DFT results

Calculations on LaMg3Ir [Pnma] with r2SCAN+rVV10, harmonic yield an upper edge divided by lower edge of the lowest-frequency gap in the r2SCAN phonon spectrum (set to 1 without a gap) of 1, an E_ZPE (r2SCAN) of 30.7 meV/atom and a r2SCAN phonon entropy Sph(298 K) of 175.5 J/(mol K).
With r2SCAN, harmonic, we obtain for ordered ZnZr₀.₉₃₇₅Ti₀.₀₆₂₅N₂ [Pm] an upper edge divided by lower edge of the lowest-frequency gap in the r2SCAN phonon spectrum (set to 1 without a gap) of 1.03, an E_ZPE (r2SCAN) of 65.6 meV/atom and a r2SCAN phonon entropy Sph(298 K) of 82.0 J/(mol K).
Calculations on lanthanum zirconate pyrochlore (La2Zr2O7) with r2SCAN, harmonic yield an upper edge divided by lower edge of the lowest-frequency gap in the r2SCAN phonon spectrum (set to 1 without a gap) of 1.17, an E_ZPE (r2SCAN) of 57.6 meV/atom and a r2SCAN phonon entropy Sph(298 K) of 246 J/(mol K).
Calculations on D8m pentatungsten trisilicide (W5Si3) with r2SCAN, harmonic yield an upper edge divided by lower edge of the lowest-frequency gap in the r2SCAN phonon spectrum (set to 1 without a gap) of 1.04, an E_ZPE (r2SCAN) of 41.1 meV/atom and a r2SCAN phonon entropy Sph(298 K) of 231.2 J/(mol K). Measurements on it find a standard entropy of 229.7 J/(mol K) (tetragonal, 298 K).